Simulation summary

When NiC<sub>2</sub>N<sub>2</sub>SeS (Cm, monoclinic) is calculated with rVV10, the lowest optical phonon frequency at Γ (imaginary shown as negative) is 103.9 cm⁻¹. When Ga<sub>2</sub>Al<sub>5</sub>N<sub>7</sub> (R3m, rhombohedral) is calculated with PBEsol, the lowest optical phonon frequency at Γ (imaginary shown as negative) is 82.82 cm⁻¹, the orientationally averaged electronic relative permittivity ε<sub>r</sub>,∞ is 4.967, the mean phonon thermal conductivity κ<sub>ph</sub> at a temperature of 300 K is 117.4 W m-1 K-1, the phonon thermal conductivity κ<sub>ph</sub> in the plane normal to c at 300 K is 147.1 W m-1 K-1, the lattice thermal conductivity κ<sub>L</sub> along c at 300 K is 57.89 W m-1 K-1 and the direction-averaged lattice contribution to the thermal conductivity at 300 K with every element isotopically pure is 123.6 W m-1 K-1. We ran PBEsol on Ti<sub>4</sub>ZnCoN<sub>2</sub> (Amm2, orthorhombic) (biaxially strained by +2.4% in the (010) plane) and found that its lowest optical phonon frequency at Γ (imaginary shown as negative) is -40.75 cm⁻¹. We ran PBEsol on BaSrPdAg (Amm2, orthorhombic) (biaxially strained by -1% in the (001) plane) and found that its lowest optical phonon frequency at Γ (imaginary shown as negative) is 64.48 cm⁻¹. When NaCaLaF6 (P3) (-3% biaxial strain in the (0001) plane, other dimensions held) is calculated with r2SCAN, the lowest optical phonon frequency at Γ (imaginary shown as negative) is 99.30 cm⁻¹, the orientationally averaged electronic relative permittivity ε<sub>r</sub>,∞ is 2.408, the n<sub>avg</sub> (long-wavelength limit, mean over directions) is 1.552 and the extraordinary minus ordinary refractive index is 0.026. We ran PBEsol on Fr<sub>2</sub>Cs<sub>6</sub>Te<sub>3</sub>Se (Fmm2, orthorhombic) and found that its lowest optical phonon frequency at Γ (imaginary shown as negative) is 30.55 cm⁻¹, its orientationally averaged electronic relative permittivity ε<sub>r</sub>,∞ is 3.764 and its n<sub>avg</sub> (long-wavelength limit, mean over directions) is 1.940. When WCuNi2 (I-4m2) is calculated with PBEsol, the lowest optical phonon frequency at Γ (imaginary shown as negative) is 173.2 cm⁻¹, the phonon-induced electrical resistivity parallel to the basal plane at 300 K is 30.07 uOhm cm, the phonon-limited resistivity along the c axis at 300 K is 156.4 uOhm cm, the e-ph coupling constant is 0.488 and the electron mean free path at 300 K is 3.210 nm. We ran HSE06 on NbCuAg (P6<sub>3</sub>/mmc, hexagonal) and found that its lowest optical phonon frequency at Γ (imaginary shown as negative) is 82.56 cm⁻¹. When BaLaCuO<sub>4</sub> (I4mm, tetragonal) is calculated with r2SCAN, the lowest optical phonon frequency at Γ (imaginary shown as negative) is 99.18 cm⁻¹. We ran HSE06 on Ag2CdSiS4 (Pmn21) (+3.6% shear strain between [010] and [100]) and found that its lowest optical phonon frequency at Γ (imaginary shown as negative) is 35.09 cm⁻¹. When NbNiPt (C2/c, monoclinic) is calculated with r2SCAN, the lowest optical phonon frequency at Γ (imaginary shown as negative) is 88.67 cm⁻¹. We ran PBEsol on Al<sub>8</sub>P<sub>4</sub>As<sub>3</sub>Sb (P3m1, trigonal) and found that its lowest optical phonon frequency at Γ (imaginary shown as negative) is 33.35 cm⁻¹.